Simulation summary

r²SCAN+rVV10 predicts that AlGeTe3 (P-31m) has an elastic tensor component C11 of 98.1 GPa, an elastic tensor component C12 of 27.6 GPa, an elastic tensor component C13 of 8.4 GPa, an elastic tensor component C33 of 28.5 GPa, an elastic tensor component C44 of 6.5 GPa and an elastic tensor component C15 of 2.2 GPa. DFT (r2SCAN) gives MgZrZnIn (Pmmm) an unscreened free-carrier plasma energy ħω_p of 4.40 eV, a minimum Drude plasma frequency over polarization directions of 4.31 eV, a ħω of the lowest plasmon of 13.47 eV, a solar-weighted absorptance of an optically thick sample of 48 %, a visible transmittance T_vis at a film thickness of 10 nm of 26 % and a width of the hyperbolic frequency range of 0.00 eV. DFT (r2SCAN) predicts that AuCu5 (P-62m) has a lattice constant a of 4.527 Å, a length of lattice vector c of 4.246 Å, a density ρ of 11.34 g/cm³ and a mean NN distance of 2.576 Å. hybrid DFT (HSE06) predicts that Ba2SrPbTe2S2 (P2/m) (remark: doubtful: it includes the strain energy of another functional's geometry) has an energy of mixing ΔE_mix (reference states: Ba₂SrPbTe₄ and Ba₂SrPbS₄, both in space group P2/m) of 78.23 meV/atom.